Simulation summary

crystal, space group, theory, remark, direct-transition absorption onset at α = 1 × 10⁴ cm⁻¹ [eV], computed blueshift of the absorption onset from the bandgap [eV], direct-transition absorption onset at α = 10 × 10⁴ cm⁻¹ [eV], direct absorption coefficient at 589 nm [per μm], maximum theoretical PV efficiency for a 0.5-micrometer-thick absorber (direct absorption only) [%]
monoclinic (NH4)4P2O7, No. 15, r²SCAN+rVV10 shifted to the HSE06 gap, -, 7.68, 1.13, 8.43, 0.00, 0.0
CaRe3(OH)3S4·3H2O, P-3, r²SCAN+rVV10 shifted to the HSE06 gap, -, 3.81, 0.35, 3.90, 0.00, 0.3
tetragonal RbKCdCl4, No. 107, r²SCAN+rVV10 shifted to the HSE06 gap, -, 5.11, 0.49, 5.71, 0.00, 0.0
YbCd4O(BO3)3, Cm, r²SCAN shifted to the HSE06 gap, -, 3.93, 0.19, 7.33, 0.00, 0.1
rhombohedral Rb2Sr(TeO3)2, No. 166, r²SCAN shifted to the HSE06 gap, -, 4.87, 0.05, 4.93, 0.00, 0.0
rhombohedral Na4Tb3ScS8, No. 166, r²SCAN shifted to the HSE06 gap, 4f levels left out, 3.64, 0.66, 3.88, 0.00, 1.2
tetragonal CuBe2GaSe4, No. 121, r²SCAN shifted to the HSE06 gap, -, 2.86, 0.08, 3.41, 0.00, 5.9
rhombohedral LiTlGa2Cl8, No. 148, r²SCAN shifted to the HSE06 gap+SOC, -, 5.96, 0.03, 5.96, 0.00, 0.0